Q: What does DFT (PBE) give for Dy₂MnP₂ (space group Cmcm)?
A: The unit cell volume (20 atoms) is 395.6 Å³.

Q: What does r2SCAN meta-GGA give for BaSnSSe (space group Pmm2)?
A: The cell volume V (4 atoms) is 127.8 Å³.

Q: What does PET-OMat-S (machine-learned potential) give for MgCu4Al (space group F-43m)?
A: The unit-cell volume is 329.7 Å³ and the number of atoms in the cell is 24.

Task: estimate the r2SCAN meta-GGA result for hexagonal MnFeGe.
Answer: unit cell volume 80.05 Å³ and number of atoms in the cell 6

Task: estimate the PET-OMat-S+D3(BJ) (machine-learned potential) result for ordered In₀.₅Ga₀.₅N (space group P3m1).
Answer: volume of the unit cell (4 atoms) 54.43 Å³

Q: What does HSE06+D3 give for BaSnS₂ (space group P2₁/c)?
A: The volume of the unit cell (16 atoms) is 452.8 Å³.

Q: What does PET-OMat-S+D3(BJ) (machine-learned potential) give for C₇H₄BrNS (space group P2₁)?
A: The unit-cell volume is 350.9 Å³ and the number of formula units Z is 2.

Q: What does rev-vdW-DF2 give for GeSb2Se4 (space group R3m)?
A: The unit-cell volume (hexagonal axes) is 546.9 Å³ and the number of atoms in the cell is 21.

Q: What does PET-OMAD-S+D3(BJ) (machine-learned potential) give for ordered Hg₀.₂Cd₀.₈Se₀.₂Te₀.₈ (space group R3m)?
A: The volume of the unit cell (hexagonal axes, 30 atoms) is 955.5 Å³.

Q: What does DFT (PBEsol) give for Al₆N₅P (space group P31m)?
A: The conventional cell volume (Z = 1) is 140.6 Å³ and the volume per atom is 11.72 Å³.

Task: estimate the DFT (PBEsol) result for Cs2In2Br3Cl3 (space group Fmm2).
Answer: cell volume 1381 Å³, number of formula units Z 4 and volume per atom 34.52 Å³

Q: What does r²SCAN+rVV10 give for NbO(AsO₄) (space group P4/n)?
A: The unit cell volume (Z = 2) is 171.6 Å³.

Task: estimate the SevenNet-0 (machine-learned potential) result for Mo₅PtAl₂ (space group P4̄m2).
Answer: cell volume V (Z = 1) 123.4 Å³ and volume per atom 15.43 Å³

Task: estimate the r²SCAN+rVV10 result for CuAl8 (space group I4/mmm).
Answer: unit cell volume (18 atoms) 275.4 Å³ and volume per atom 15.30 Å³

Task: estimate the r2SCAN meta-GGA result for LaSi2 (space group P6/mmm).
Answer: unit cell volume 65.10 Å³ and number of atoms in the cell 3

Task: estimate the SevenNet-0 (machine-learned potential) result for diiron trioxide (space group R3̄c).
Answer: volume of the unit cell (hexagonal axes) 320.2 Å³ and number of atoms in the cell 30